Crystal  Symmetry  Case  Method  Remark  Result
GaGeSbSe  P3m1, no. 156  -  optB86b-vdW  doubtful: it relaxed to a cell whose proportions differ from the given one's by over 8%  lowest Γ-point phonon frequency excluding acoustic modes (imaginary reported as negative) 48.04 cm^-1
Se4VY  P-1, no. 2  at 600 kelvin  r2SCAN+rVV10  -  Λ_median of heat-carrying phonons 18 nm; median vg of heat-carrying phonons 1.5 km s⁻¹; median relaxation time of heat-carrying phonons 10 ps